MoS₈Ti₂W in P3m1 by GFN1-xTB (tight binding) (remark: doubtful: it relaxed to a cell whose proportions differ from the given one's by over 8%) -> volume of the conventional unit cell 205.5 Å³, number of formula units Z 1
B₃C₃Nd in R3̄c by r2SCAN -> volume of the conventional unit cell (hexagonal axes, Z = 6) 511.6 Å³
Ac2PaSnN5 in Cmc21 by r2SCAN -> volume of the conventional unit cell (36 atoms) 599.8 Å³
Ge₂HfO₈Si in C2/m by r2SCAN -> volume of the conventional unit cell (Z = 2) 231.6 Å³